{"compound": "Tl3Pb2UTe6", "space_group": "C2/m", "method": "r²SCAN+rVV10 shifted to the HSE06 gap", "principal refractive index at 589 nm (axis inclined 47° to c)": 3.96, "refractive index at 589 nm for light polarized along b": 4.01, "principal refractive index at 589 nm (29° from a)": 4.21}
{"compound": "monoclinic trilead bis(orthophosphate)", "space_group": "C2/c", "method": "r²SCAN+rVV10", "energy above the convex hull [meV atom⁻¹]": 0.0, "cohesive energy per atom [eV/atom]": 5.13, "density ρ [g cm⁻³]": 7.56, "spin-orbit-corrected formation energy per atom [eV/atom]": -2.029, "experimental value": "density 7.38 g/cm³ (low-temperature monoclinic, single crystal, directly measured density), formation enthalpy -620.3 kcal/mol (single crystal, 298 K)"}
{"compound": "ordered Cd0.25Zn0.75Se0.5Te0.5", "space_group": "Pm", "system": "(010) in-plane biaxial strain of -3.6%", "method": "PET-MAD-S 1.6 (machine-learned potential)", "elastic strain energy [meV atom⁻¹]": 21.66, "avg. in-plane stress (+ = tension) [GPa]": -3.580}
{"compound": "RbGdMo2O8 (rubidium gadolinium bis(molybdate))", "space_group": "P-3m1", "method": "r2SCAN", "magnetic moment per atom [Bohr magnetons per atom]": 0.58}
{"compound": "Ba2MgUO6", "space_group": "Fm-3m", "method": "r2SCAN", "energy to create one oxygen vacancy on a crystal facet [eV]": 3.08}
{"compound": "Ca2RhHfO6", "space_group": "P21/c", "method": "r2SCAN", "number of electrons in occupied 4d states per Rh atom": 6.9, "band center ε_4d − E_F of occupied Rh states [eV]": -3.44, "number of electrons in occupied 5d states per Hf atom": 1.8, "band center ε_5d − E_F of occupied Hf states [eV]": -4.21, "number of electrons in occupied 2p states per O atom": 5.1, "band center ε_2p − E_F of occupied O states [eV]": -3.35}
{"compound": "interface of In0.125Al0.125Ga0.75As with GaAsSb (43.75% Sb) on a (001) InP substrate", "method": "HSE06+SOC", "conduction band offset E_c(second layer) − E_c(first layer) [eV]": 0.165, "valence band offset E_v(first layer) − E_v(second layer) [eV]": -0.278, "theoretical band gap E_g of the first layer [eV]": 0.803, "theoretical band gap E_g of the second layer [eV]": 0.690}
{"compound": "AuNbPdRh", "space_group": "I-4m2", "method": "r2SCAN", "CIELAB lightness L*": 79, "redness (a*)": 4, "b* (CIELAB color)": -2, "C*": 4}
{"compound": "Ca8PdSn2", "space_group": "C2/m", "method": "r2SCAN", "46 component of the elastic stiffness tensor in Voigt notation [GPa]": 2.3}
{"compound": "NZnZr", "space_group": "P4/nmm", "method": "r2SCAN", "cell volume per atom [Å3/atom]": 13.1}
{"compound": "PdSi(011)/Ag2ZnSnS4(103)", "method": "r²SCAN+rVV10", "remark": "this method failed a lab check: work of separation", "work of separation W_sep [J m⁻²]": 1.41}
{"compound": "clinopyroxene magnesium metagermanate", "space_group": "C2/c", "method": "r2SCAN", "EFG V_zz (Ge) [×10²¹ V/m²]": -11.4, "η_Q(Ge)": 0.43, "absolute value of the nuclear quadrupole coupling constant of germanium [MHz]": 54.0, "Ge NQR frequency ν_NQR (highest line) [MHz]": 8.86}
{"compound": "Ca3N3Ta", "space_group": "Cmcm", "method": "r2SCAN", "wavenumber of the lowest-lying optical phonon at the Brillouin zone centre (negative if imaginary) [cm⁻¹]": 32.53}
{"compound": "ordered Ba0.5Ca0.5As", "space_group": "P-6m2", "method": "SevenNet-0 (machine-learned potential)", "cell volume per atom [Å3/atom]": 31.9}
{"compound": "Co3Si2Th", "space_group": "P6/mmm", "method": "r2SCAN", "incompressibility [GPa]": 169}
{"compound": "Eu2O2(SO4) (europium oxysulfate)", "space_group": "C2/c", "method": "BLYP", "v_L [km s⁻¹]": 4.80, "transverse speed of sound [km s⁻¹]": 2.39, "characteristic Debye temperature Θ [K]": 336, "experimental value": "Debye temperature 360 K (powder, calorimetric, common value for Y, La, Eu compounds, ±50 K)"}
{"compound": "AgCuPbY", "space_group": "F-43m", "method": "vdW-DF3-opt1", "cell volume per atom [Å3/atom]": 20.3}
{"compound": "CrTeBr", "space_group": "R3m", "method": "r²SCAN+rVV10", "maximum spin magnetic moment on a single atom [μB]": 3.329}
{"compound": "Ba2Cu15Pd2", "space_group": "R-3m", "method": "r2SCAN", "absolute value of the nuclear quadrupole coupling constant of palladium [MHz]": 77.0, "Pd NQR frequency ν_NQR (highest line) [MHz]": 23.1}
{"compound": "hexagonal nickel monoselenide", "method": "r2SCAN", "pressure coefficient of the band gap dE_g/dP [meV/GPa]": -26.8, "theoretical hydrostatic deformation potential of the gap (dE_g/dlnV) [eV]": 2.55, "theoretical rate of change of the minimum vertical gap with the natural logarithm of volume [eV]": 2.54, "logarithmic derivative of the magnetic moment with respect to volume": 0.96, "bulk modulus B [GPa]": 95.3}
{"compound": "PdGa5/AlAs(110) metal-semiconductor junction", "method": "r2SCAN", "interfacial energy [J m⁻²]": 0.70}
{"compound": "Cu2Ge2Sc", "space_group": "I4/mmm", "method": "r2SCAN", "ε_1 at 633 nm": -1.3, "dielectric loss factor ε″ at 633 nm wavelength": 21}
{"compound": "Y2SnSe4", "space_group": "C2/m", "system": "at 300 K", "method": "r²SCAN+rVV10", "κ_lat [W m-1 K-1]": 1.1, "isotopically pure lattice thermal conductivity [W m-1 K-1]": 1.1, "phonon thermal conductivity for a grain size of 100 nm [W m-1 K-1]": 0.91, "thermal diffusivity of the lattice [mm²/s]": 0.80, "isochoric heat capacity per unit volume [MJ/(m³ K)]": 1.37, "heat-capacity-weighted anharmonic phonon linewidth as a percentage of frequency": 4.9}
{"compound": "InMgTm", "space_group": "P-62m", "method": "r2SCAN", "modulus of rigidity [GPa]": 46.1, "Young's modulus [GPa]": 110, "Poisson ratio (ν)": 0.20, "density ρ [g cm⁻³]": 6.96, "bulk modulus B [GPa]": 60.6, "universal anisotropy": 0.19}